Within r²SCAN+rVV10, ScSiTe$_{3}$ (R-3) is found to have a heat of formation of -0.81 eV atom⁻¹.
Ca$_{3}$BeON$_{2}$ (P4/mmm) was studied in hybrid DFT (HSE06), where its heat of formation equals -1.54 eV atom⁻¹.